First-principles data

With r2SCAN+rVV10 with HSE06 band edges, we obtain for Au vacancy in K2Au2SnS4 (space group P-1) (site 2i at 0.47 0.28 0.18, in the growth that favours it most) a formation energy with Fermi level in mid gap of 0.53 eV. With r2SCAN+SOC, we obtain for Ta4Ru2NiAl9 (space group P4mm) (-4.5% biaxial strain in the (001) plane, other dimensions held) a density of states within about 0.4 eV of the Fermi level of 0.574 states/eV per atom, an energy relative to the unstrained cell of 79.74 meV/atom and a mean in-plane stress, positive in tension of -21.07 GPa. Calculations on tetragonal Cu4 Pt1 Sc5 (space group P4/mmm, No. 123) with r2SCAN yield a colour CIELAB (L*) of 70, a colour CIELAB (a*) of 8, a colour CIELAB (b*) of 18 and a colour CIELAB (C*) of 20. Calculations on orthorhombic In1 Mo1 O4 (space group Cmmm, No. 65) with r2SCAN+U yield a theoretical band gap of 1.59 eV. Calculations on valence-band holes in orthorhombic As1 Li2 Na1 O4 (space group Pmn2_1, No. 31) with HSE06+SOC (remark: The holes are so heavy that they may hop rather than move in bands, which the calculation assumes) yield a Seebeck coefficient at 600 K (doping 1e+18 per cm³) of 847 μV/K, a Seebeck coefficient at 600 K (doping 1e+19 per cm³) of 649 μV/K, a Seebeck coefficient at 600 K (doping 1e+20 per cm³) of 451 μV/K and a Seebeck coefficient at 600 K (doping 1e+21 per cm³) of 259 μV/K. Calculations on tetragonal Sr4 Zn1 (space group I4/mmm, No. 139) with r2SCAN yield a bulk modulus of 16 GPa. Calculations on rhombohedral Fe1 O6 Rh3 (space group R3, No. 146) with r2SCAN+U yield a volume of 10.5 Å³/atom. With r2SCAN, we obtain for Ca2AgF6 (space group P-1) an elastic constant (C11) of 108 GPa, an elastic constant (C12) of 34.6 GPa, an elastic constant (C13) of 63.6 GPa, an elastic constant (C22) of 129 GPa, an elastic constant (C23) of 50.8 GPa and an elastic constant (C33) of 124 GPa. With r2SCAN+rVV10, we obtain for rhombohedral manganese sulfide (space group R-3m, No. 166) a theoretical least direct gap of 2.02 eV. With LDA, we obtain for CdCuZn2Se4 (space group I-42m) a density of states within about 0.2 eV of the Fermi level of 0.540 states/eV per atom. Calculations on monoclinic Ca1 Ni1 O6 Si2 (space group C2/c, No. 15) (T = 600 K) with r2SCAN+U yield a cubic forces at classical thermal displacements percent of harmonic of 19, a four phonon percent of heat carrying phonons scattering of 12 and a tunnelling percent of conductivity of 19. Calculations on monoclinic Cs1 F4 H5 I2 O6 (space group P2_1/c, No. 14) with r2SCAN shifted to the HSE06 gap yield an onset of direct absorption at 1 per μm of 5.46 eV, a theoretical onset above band gap of 0.02 eV, an onset of direct absorption at 10 per μm of 5.62 eV, a direct absorption at 589 nm of 0.00 per μm and an efficiency of an ideal solar cell 0.5 μm thick by direct absorption of 0.0 %.